Compound; Space group; Theory; Spin moment of Eu [μB]; Spin moment of Mn [μB]
EuMnO3; Pnma; PBE+D3; 6.26; 2.72